## C4H12ORe in C2/c, no. 15
r2SCAN+rVV10 results
me* (5° from c*): 40 mₑ

## ZnInPS in R3m, no. 160
DFT (r2SCAN) results
electron effective mass m*: 0.16 mₑ

## quaternary Heusler MnFeNiGa
DFT (r2SCAN) results
orbital-resolved DOS at EF for Mn 3d (eV⁻¹ per Mn atom): 0.35
orbital-resolved DOS at EF for Fe 3d (eV⁻¹ per Fe atom): 0.73
orbital-resolved DOS at EF for Ni 3d (eV⁻¹ per Ni atom): 0.33
orbital-resolved DOS at EF for Ga 4s (eV⁻¹ per Ga atom): 0.026
orbital-resolved DOS at EF for Ga 4p (eV⁻¹ per Ga atom): 0.22

## VO2Cl (dioxovanadium(V) chloride) in P4/n, no. 85, (101)-oriented surface
r2SCAN+rVV10 results
γ_surf: 0.25 J/m^2

## Mg6Au2Al in Immm, no. 71
DFT (r2SCAN) results
heat of formation: -0.32 eV atom⁻¹

## skutterudite rhodium triarsenide
BLYP results
C33: 188 GPa
C44: 63.2 GPa
C66: 63.2 GPa

## Sr2MnTiO5 in Ima2, no. 46
r2SCAN+U and HSE06 results
longitudinal e_max: 2.03 C m⁻²
piezoelectric coefficient d33 maximized over crystal orientation: 15.6 pC/N
largest shear piezoelectric strain coefficient: 33.8 pC/N
absolute hydrostatic piezoelectric constant dh: 7.8 pC/N
maximum longitudinal piezoelectric voltage coefficient: 40.4 mV m/N
max. coupling kt²: 4.3 %

## MgPd6In in I4mm
DFT (r2SCAN) results
Vzz(Mg): 0.03 ×10²¹ V/m²
Vzz(In): -0.82 ×10²¹ V/m²
asymmetry parameter of the electric field gradient at In: 0.00
In quadrupolar coupling constant CQ (absolute value): 15.3 MHz
position of the highest-frequency peak in the indium NQR spectrum: 2.55 MHz

## monolayer TiS3 contacted by Mo(110)
r2SCAN+rVV10 results
remark: the sheet didn't stay whole
ideal work of separation (unrelaxed): 5.874 J/m^2
interface distance d: 1.789 Å
contact work function: 4.723 eV
E_vac(with sheet) − E_vac(without sheet): 0.103 eV

## TaFeIrPt in Pmmm
DFT (r2SCAN) results
normalized volume derivative of the magnetic moment, (V/M)(dM/dV): 1.31
incompressibility K: 260 GPa

## SrC2O2N2 (strontium cyanate) in R3c, no. 161
r2SCANh results
remark: without LO-TO splitting
highest optical phonon frequency at Γ: 1601 cm^-1

## CaPdSb2 in Cmcm, no. 63
r2SCAN+rVV10 results
calculated VBM–CBM gap: 0.00 eV